Q: What does PBEsol give for Rb<sub>2</sub>LuGaBrCl<sub>5</sub> (P1)?
A: The conventional cell volume (Z = 1) is 310.9 Å³.

Task: estimate the r2SCAN result for HfTa<sub>2</sub>NbC<sub>4</sub> (R3m).
Answer: cell volume V (hexagonal axes) 275.0 Å³ and number of atoms in the cell 24